Compound  Symmetry  Method  Result
BaMg2P2O8  R-3  DFT-r2SCAN  static dielectric constant 8.8
Sc2SeS  R3m  optPBE-vdW  volume 19.4 Å³ per atom
1:2 ordered perovskite barium cobalt tantalate  -  r2SCAN+U  shear modulus 79.5 GPa; Young's modulus 203 GPa; Poisson ratio 0.28; density 7.87 g/cm³; hydrostatic bulk modulus 152 GPa; universal anisotropy index 0.26
Ag3Co2Br8  C2/m  r2SCAN+U+rVV10  magnetisation 0.17 T; spin polarisation at Fermi level 53 %